First-principles data

At the r²SCAN level, As3P (R3m) shows a unit cell volume (hexagonal axes) of 275.0 Å³ and a number of atoms in the cell of 12.
At the HSE level, TlLaO3 (P6_3/mmc) shows a volume of the unit cell of 163.7 Å³ and a number of formula units Z of 2.
At the GGA-PBE level, CdZnSSe (Pmm2) shows a volume of the conventional unit cell (4 atoms) of 99.05 Å³ and a volume per atom of 24.76 Å³.
At the r²SCAN+rVV10 level, Ge3Se4S (C2/m) shows a volume of the unit cell of 852.2 Å³ and a number of atoms in the cell of 32.
According to rVV10, RuSF (P3m1) has a volume of the unit cell of 47.42 Å³ and a number of formula units Z of 1.
According to r²SCAN, ScPd2Ga2Sn (P-3m1) has a unit cell volume of 104.9 Å³, a number of atoms in the cell of 6 and a volume per atom of 17.49 Å³.
At the r²SCAN+rVV10 level, LaIr4Sn2GeSb9 (P1) shows a unit cell volume of 398.3 Å³ and a number of formula units Z of 1.
At the r²SCAN level, MoFe2Ge (Ama2) shows a volume of the unit cell of 216.4 Å³ and a number of formula units Z of 4.
According to LDA, Al4AsSb3 (Cmmm) has a conventional cell volume (16 atoms) of 326.0 Å³.
At the r²SCAN level, Cu7P12S9Br7 (P6_3mc) shows a unit cell volume (70 atoms) of 1596 Å³ and a volume per atom of 22.80 Å³.
According to GGA-PBEsol, Fe2Co3Pt2Ni (Pmm2) has a volume of the conventional unit cell (8 atoms) of 95.53 Å³.
At the GGA-PBEsol level, RbCuTiP2 (P-4m2) shows a unit cell volume of 122.5 Å³ and a number of atoms in the cell of 5.
According to PET-OMat-S (machine-learned potential), YCo3B2 (P6/mmm) has a volume of the conventional unit cell of 65.23 Å³ and a number of formula units Z of 1.
At the r²SCAN level, Ra2CeOsO6 (P6_3/mmc) shows a volume of the unit cell (40 atoms) of 642.0 Å³ and a volume per atom of 16.05 Å³.
At the GGA-PBEsol level, ZnWO4 (I4_1/a) shows a cell volume of 262.2 Å³, a number of formula units Z of 4 and a volume per atom of 10.92 Å³.
According to GGA-PBE, K3CdB5O10 (P2_1/c) (remark: it relaxed far from the starting structure) has a unit-cell volume (Z = 4) of 1139 Å³.
At the r²SCAN level, Mn4BiAs2 (P6_3/mmc) shows a unit cell volume of 280.7 Å³ and a number of atoms in the cell of 14.
At the r²SCAN level, Pd7Be (R32) shows a unit cell volume (hexagonal axes) of 681.1 Å³, a number of formula units Z of 6 and a volume per atom of 14.19 Å³.
According to r²SCAN, TaCoGa5 (P4/mmm) has a unit cell volume (7 atoms) of 105.9 Å³.
At the LDA level, InAlGa2As2Bi2 (Pm) shows a conventional cell volume of 220.3 Å³ and a number of formula units Z of 1.
According to GGA-PBEsol, Ni2AuSi (P4/mmm) has a volume of the conventional unit cell of 49.24 Å³ and a number of atoms in the cell of 4.
At the r²SCAN level, Hf2V5Ni3 (Pmma) shows a unit-cell volume of 844.2 Å³, a number of atoms in the cell of 60 and a volume per atom of 14.07 Å³.
At the SOGGA level, Sr2TiNbO6 (C2/m) shows a volume of the unit cell (20 atoms) of 246.0 Å³.
According to HSE06+D3(BJ), WMo2SnSe8 (P3m1) has a conventional cell volume of 240.4 Å³, a number of formula units Z of 1 and a volume per atom of 20.03 Å³.
At the r²SCAN+rVV10 level, Hf7Pd8Sn4Sb4 (I-4m2) shows a unit cell volume (46 atoms) of 993.6 Å³.
According to LDA, BeTe (Fm-3m) has a volume of the unit cell of 146.1 Å³ and a number of atoms in the cell of 8.
According to GGA-PBEsol, Zr4CoPd (P4/mcc) has a volume of the unit cell of 223.0 Å³ and a number of atoms in the cell of 12.
According to PET-OMat-S (machine-learned potential), KMoCl6 (R-3) has a cell volume (hexagonal axes) of 751.2 Å³ and a number of formula units Z of 3.
According to r²SCAN+rVV10, SrCu2Al3 (P6/mmm) has a unit cell volume of 106.6 Å³ and a number of atoms in the cell of 6.
According to GGA-PBEsol, Sc2Ni6B (Fm-3m) has a unit-cell volume (Z = 4) of 418.3 Å³.
According to r²SCAN+rVV10, SrSiF (R-3m) has a unit-cell volume (hexagonal axes, 18 atoms) of 357.3 Å³.
According to r²SCAN, Er2RuIn (P4/mmm) has a unit-cell volume (4 atoms) of 89.12 Å³.